DFT results

compound; symmetry; method; remark; result
Ba3Zn2Sb4; C2/m; r2SCAN+rVV10; -; "unit cell volume 571.9 Å³; number of formula units Z 2; volume per atom 31.77 Å³"
CoScTe; F-43m, #216; rev-vdW-DF2; -; "unit cell volume 218.4 Å³; number of formula units Z 4"
SrZn5; P6/mmm; r²SCAN; -; "unit cell volume 109.1 Å³; number of formula units Z 1"
Ir9In5B4; P-62m, #189; r²SCAN; -; "unit cell volume 279.9 Å³; number of formula units Z 1"
Rb8As2Se; Immm, #71; r2SCAN+rVV10; -; unit cell volume (Z = 2) 841.9 Å³
BiGa2FeO6; R3, #146; r2SCANh; not the ground state; unit cell volume (hexagonal axes, Z = 3) 328.1 Å³
LaYRh2In4; C2/m, #12; optPBE-vdW; -; "unit cell volume 737.5 Å³; number of atoms in the cell 32"
PbSi7; R3m, #160; GFN1-xTB (tight binding); -; unit cell volume (hexagonal axes, 24 atoms) 579.0 Å³
KB2O3F; P3, #143; r²SCAN; -; unit cell volume (Z = 1) 81.41 Å³
Hg3BeTe4; I-42m; r2SCAN+rVV10; -; "unit cell volume 497.6 Å³; number of formula units Z 2"
Au2In3Sb; R3m, #160; PET-OMAD-S (machine-learned potential); -; unit cell volume (hexagonal axes, Z = 3) 430.9 Å³
Cs2KNaOAt2; Immm, #71; PBEsol; -; unit cell volume (14 atoms) 537.9 Å³
wurtzite CdS; P63mc; PBE+D3; -; "unit cell volume 100.3 Å³; number of formula units Z 2"
LaOs4B4; P42/n, #86; r2SCAN+rVV10; -; unit cell volume (18 atoms) 231.1 Å³
Sc3PO2; C2/c; r²SCAN; -; unit cell volume (24 atoms) 328.0 Å³
ordered Pb2AsS3I0.5Cl0.5; Pmn21, #31; r2SCAN+rVV10; -; "unit cell volume (28 atoms) 728.0 Å³; volume per atom 26.00 Å³"
Zr6CuSn; Pm-3; r²SCAN; -; "unit cell volume 169.8 Å³; number of formula units Z 1"
Fe3Ni4Zn; Pmmm, #47; r²SCAN; -; "unit cell volume 90.80 Å³; number of formula units Z 1"
SrCaZr2N4; P4mm; r2SCAN0; -; "unit cell volume 130.9 Å³; number of formula units Z 1"
ZnBiI; Cmcm, #63; PET-OMat-S+D3(BJ) (machine-learned potential); -; "unit cell volume 426.8 Å³; number of atoms in the cell 12; volume per atom 35.56 Å³"
In4N2PAs; Pm, #6; SG4; -; "unit cell volume 164.7 Å³; number of atoms in the cell 8"
NaSbS2; C2/c, #15; r2SCAN+rVV10; -; unit cell volume (32 atoms) 735.4 Å³
AuFeClBr3; P1; MACE-MPA-0 (machine-learned potential); doubtful: it relaxed to a cell whose proportions differ from the given one's by over 8%; unit cell volume (6 atoms) 246.0 Å³
rock-salt ThS; -; vdW-DF2; -; "unit cell volume 203.8 Å³; number of atoms in the cell 8"